Calculated properties

- Tl2CeSb2Se6 in C2/m: r2SCAN+rVV10 unit cell volume 675.6 Å³, number of formula units Z 2, volume per atom 30.71 Å³